Compound; Symmetry; Method; Result
MgZr4N5; I4/m; PBEsol; "volume of the conventional unit cell (20 atoms) 230.8 Å³; volume per atom 11.54 Å³"
RbBaTa₂Nb₃O₉; P4mm, tetragonal; r2SCAN; "volume of the conventional unit cell 421.1 Å³; number of atoms in the cell 32"